Simulation summary

formula  symmetry  method  result
ordered Ba0.5Ca0.5Te  No. 160  r2SCAN+rVV10  energy above hull 80 meV/atom; cohesive energy 4.30 eV/atom; density 4.82 g/cm³; formation energy with spin-orbit coupling -1.933 eV/atom
Sr2GaAlS5  No. 36  r2SCAN  energy above hull 82 meV/atom; cohesive energy 4.42 eV/atom; density 3.59 g/cm³
SrPuBr6  No. 148  r2SCAN+U  energy above hull 23 meV/atom; density 4.62 g/cm³
BiSbI6  No. 5  r2SCAN+rVV10  energy above hull 2 meV/atom; cohesive energy 2.20 eV/atom; density 5.36 g/cm³; formation energy with spin-orbit coupling -0.391 eV/atom